First-principles data

Pt3SnBi2 [Cmcm]; r2SCAN; principal EFG component Vzz at the Sn site: 5.61 ×10²¹ V/m²; Sn-site field-gradient asymmetry parameter: 0.03; principal EFG component Vzz at the Bi site: -2.66 ×10²¹ V/m²; unsigned quadrupole coupling constant (QCC) of Bi: 27.2 MHz; Bi NQR frequency ν_NQR (highest line): 4.30 MHz
Zn4TeSe3 [R3m], interstitial H; DD-RSH-CAM; (+/-) thermodynamic transition level above the valence band edge: 1.16 eV; (+/-) thermodynamic transition level below the conduction band edge: 0.85 eV
Nb2PdSe2S4 [C2/m], at 600 K; r2SCAN+rVV10; lattice thermal conductivity (κl) along [100]: 1.3 W m-1 K-1; lattice thermal conductivity along [010]: 13 W m-1 K-1; lattice thermal conductivity κl in the c direction: 5.6 W m-1 K-1
URh6Si4 [P-6m2]; r2SCAN; saturation magnetisation μ_0M_s: 0.16 T; spin polarisation at the Fermi level: 8 %
CoNi3 [I4/mmm]; r2SCAN (remark: metallic, and in good metals electrons carry most of the heat); Pugh's ratio B/G: 2.23; vl: 6.16 km/s; shear sound velocity: 3.27 km/s; vm: 3.65 km/s; Debye temperature TD: 496 K; κ_min: 1.5 W m-1 K-1
C2/c Y2SiO5(10-1)/P6_3/mmc InGaO3(10-10) stack; r2SCAN+rVV10 with HSE06 band edges; valence band offset Ev(Y2SiO5) − Ev(InGaO3): 0.02 eV; conduction band offset Ec(Y2SiO5) − Ec(InGaO3): 3.29 eV
Hf2Mn2Ga [P4/mbm]; r2SCAN; distance between nearest manganese atoms: 2.52 Å; Hf–Mn nearest-neighbor distance: 2.67 Å; Mn–Ga nearest-neighbor distance: 2.68 Å
germanium diarsenide [P-42_1m]; r2SCAN; magnetization M: 0.00 Bohr magnetons per atom